{"formula": "beta-SiB₃", "xc": "r²SCAN", "work of adhesion to Mg(0001) by r2SCAN [J/m²]": 1.21, "energy of the interface with Mg(0001) by r2SCAN [J/m²]": 1.46, "wetting ratio with Mg(0001) by r2SCAN": 0.99}